formula  space group  method  result
CdZn3O4  Pmn21  DFT-r2SCAN  net magnetic moment 0.00 μB per formula unit
MgOSn  P3m1, trigonal  r²SCAN+rVV10  magnetic moment per formula unit 0.00 μB